DFT results

1. GaMoO$_{2}$ (space group P2/c): r2SCAN largest atom-resolved magnetic moment 0.43 μ_B, magnetisation μ$_{0M}$ 0.00 T, absolute spin polarisation at the Fermi level 0.00 %
2. BaCrF5 (space group P212121), (001) surface, ending in 2 F over BaF: r²SCAN+U outward relaxation of surface F atoms relative to the slab center 0.01 Å